Within r2SCAN, AlAsBe4Se4 (space group R3m, rhombohedral) is found to have a total magnetic moment of 0.00 μB per formula unit.

Within MS-PBEl, CrFeMn2 (space group Fm-3m, cubic) (remark: doubtful) is found to have a magnetic moment of 4.06 μB per formula unit.